We ran r²SCAN on CaLa4Co [No. 11] and found that its energy above the convex hull is 86 meV atom⁻¹, its atomization energy per atom is 3.71 eV atom⁻¹ and its ρ is 5.23 g/cm³.
We ran r²SCAN+U+rVV10 on Tl2AgCuBr5 [No. 36] and found that its mean net atomic charge of Tl from Bader analysis is 0.73 e, its mean net atomic charge of Ag from Bader analysis is 0.57 e, its mean net atomic charge of Cu from Bader analysis is 0.61 e and its mean net atomic charge of Br from Bader analysis is -0.53 e.
We ran r²SCAN on CuAu-ordered GaAs0.5P0.5 [No. 115] (remark: no self-trapped carrier was found) and found that its self-trapping energy for holes is 0.00 eV.
When La2PtNiN [No. 123] is calculated with r²SCAN, the min. optical phonon freq. at Γ (imag. as negative) is 26.73 1/cm.
We ran r²SCAN on Ta0.69Ti0.21Zr0.1 glass (remark: a learned potential made the glass; some cells are partly ordered) and found that its harmonic lattice specific heat CV at 100 K is 0.125 J g⁻¹ K⁻¹, its harmonic lattice specific heat CV at 150 K is 0.148 J g⁻¹ K⁻¹, its harmonic lattice specific heat CV at 200 K is 0.158 J g⁻¹ K⁻¹, its harmonic lattice specific heat CV at 250 K is 0.163 J g⁻¹ K⁻¹, its harmonic lattice specific heat CV at room temperature is 0.166 J g⁻¹ K⁻¹ and its harmonic lattice specific heat CV at 400 K is 0.169 J g⁻¹ K⁻¹.
We ran r²SCAN-L on Co2NbSi2 [No. 69] and found that its volume per atom is 12.7 Å3/atom.
We ran r²SCAN+U on CrTaO4 [P2/m] and found that its volume per atom is 11.8 Å3/atom.
When bromine on the oxygen site in rutile TiO2 [No. 136] (3.12% Br-doped) is calculated with BLYP (remark: doubtful: the moment doesn't fit the electron count, so bands are partly filled on this k-mesh), the total magnetic moment per cell is 0.805 μ_B and the largest atomic spin magnetic moment is 0.120 μ_B.
We ran r²SCAN on KNb3O8 [Cmcm] and found that its phonon cut-off frequency ν_max is 1000 1/cm, its frequency of the highest longitudinal optical (LO) mode at the Γ point is 1000 1/cm, its average phonon frequency is 360 1/cm, its ΘD from the first moment of the phonon DOS is 691 K, its largest phonon band gap is 42 1/cm and its vibrational zero-point energy is 67.0 meV atom⁻¹.
When Sr2CoH5 [No. 107] is calculated with LDA, the Debye temperature (elastic) is 406.5 K.
When K2Sc2USe6 [No. 12] is calculated with r²SCAN+rVV10, the energy above the convex hull is 2 meV atom⁻¹, the atomization energy per atom is 4.74 eV atom⁻¹, the ρ is 4.59 g/cm³ and the ΔHf (incl. SOC) is -1.789 eV atom⁻¹.
When K4Np3VS8 [No. 166] is calculated with r²SCAN+rVV10, the mean net atomic charge of K from Bader analysis is 0.80 e, the mean net atomic charge of Np from Bader analysis is 1.92 e, the mean net atomic charge of V from Bader analysis is 1.36 e and the mean net atomic charge of S from Bader analysis is -1.29 e.
When Ca3Ni8Pt [No. 166] is calculated with r²SCAN, the density of states at the Fermi level with spin-orbit coupling is 0.67 per eV per atom and the cohesive energy per atom with spin-orbit coupling (SOC) is 4.24 eV atom⁻¹.
We ran r²SCAN+rVV10 on SrAs [No. 61] and found that its electron effective mass m* is 0.42 m₀.
We ran optB88-vdW on BeCd4S5 [No. 82] (at a pressure of 1 GPa) and found that its volume per atom is 22.7 Å3/atom.
We ran PET-MAD-S 1.6 (machine-learned potential) on SrCu2P4 [No. 139] (remark: without LO-TO splitting) and found that its highest-frequency Γ mode without LO–TO splitting is 468 1/cm.
We ran r²SCAN on Tb2Ni12As7 [No. 174] and found that its (ρλ)_max (worst transport axis) is 51.5 ×10⁻¹⁶ Ω m².
When Rb2ZnU2S6 [No. 12] is calculated with r²SCAN+rVV10, the theoretical bandgap is 0.00 eV.
We ran r²SCAN on Ti2PdPt5 [No. 55] and found that its reflectivity at 450 nm is 67 %, its reflectivity at 550 nm is 62 %, its reflectivity at 633 nm is 63 % and its reflectivity at 650 nm is 63 %.
When Hg3(SO4)2(OH)2·H2O [No. 15] is calculated with r²SCAN+rVV10, the B0 is 50 GPa.
We ran r²SCAN on a random alloy of Fe0.75Mn0.25Pd [P4/mmm] and found that its volume per atom is 14.1 Å3/atom.
We ran GFN1-xTB (tight binding) on Pb4CdTe5 [No. 87] and found that its elastic constant C44 is 12.36 GPa and its Hill-averaged Poisson ratio is 0.312.
We ran r²SCAN+rVV10 on SiO2(110) (I-42d) on top of monoclinic Ta2O5(111) and found that its minimum interfacial distance is 1.66 Å.
We ran r²SCAN+rVV10 with HSE06 band edges on P31c Si3N4(10-10) on Pnma YScO3(001) and found that its valence band offset (film relative to the substrate) is 1.83 eV and its conduction band offset (film relative to the substrate) is 1.67 eV.